Simulation summary

| Compound | Symmetry | Theory | Result |
|---|---|---|---|
| TeSO6 | R-3, #148 | TPSS | cell volume (hexagonal axes) 234.9 Å³; number of formula units Z 3 |
| Al9NbTaTi | Fmm2, #42 | GGA-PBE | unit cell volume 766.0 Å³; number of atoms in the cell 48 |
| Ba3SrAu8Al4Sn4 | I4mm | MACE-MPA-0 (machine-learned potential) | conventional cell volume 996.2 Å³; number of formula units Z 2 |
| HgSnS2 | P-3m1, #164 | r²SCAN | unit-cell volume (4 atoms) 106.8 Å³ |